bcc Ta by DFT (PBE) -> volume of the conventional unit cell 36.52 Å³, number of atoms in the cell 2
SnThNTe₂ in No. 129 by r2SCAN+rVV10 -> cell volume V (10 atoms) 262.1 Å³
NbTi₂CN₂ in No. 156 by DFT (PBEsol) -> volume of the unit cell (Z = 1) 59.43 Å³
CuH in No. 186 by DFT (PBEsol) -> unit cell volume (4 atoms) 30.80 Å³
NiCs₂P₂O₇ in No. 9 by PBE+U -> volume of the conventional unit cell (48 atoms) 944.2 Å³
tetragonal ADA (NH₆AsO₄) by SCAN -> unit cell volume 443.5 Å³, number of atoms in the cell 48
Al2SeS in R3m by PET-OMat-S+D3(BJ) (machine-learned potential) -> unit cell volume (hexagonal axes) 274.3 Å³, number of formula units Z 3, volume per atom 22.86 Å³
rock-salt TaC in Fm-3m by DFT (PBEsol) -> unit cell volume 87.78 Å³, number of atoms in the cell 8
Ca₇Ba₆ in No. 166 by DFT (r2SCAN) -> cell volume V (hexagonal axes, 39 atoms) 2176 Å³, volume per atom 55.79 Å³
double perovskite WCa₃O₆ by DFT (PBEsol) -> conventional cell volume (Z = 2) 253.4 Å³
SbI₂F₆ in No. 69 by optB86b-vdW -> cell volume V (Z = 4) 753.5 Å³, volume per atom 20.93 Å³
GaAlIn₂P₂As₂ in No. 35 by DFT (r2SCAN) -> volume of the unit cell 386.5 Å³, number of atoms in the cell 16, volume per atom 24.16 Å³
AlCuNi₆ in No. 123 by EAM (force field) -> volume of the conventional unit cell 92.34 Å³, number of atoms in the cell 8
DyAu2Si2 in I4/mmm by DFT (r2SCAN) -> unit cell volume (10 atoms) 182.8 Å³, volume per atom 18.28 Å³
GeSiO₄ in No. 113 by DFT-LDA -> volume of the conventional unit cell 101.2 Å³, number of formula units Z 2
fcc Cu by DFT (PBEsol) -> volume of the conventional unit cell (4 atoms) 45.76 Å³, volume per atom 11.44 Å³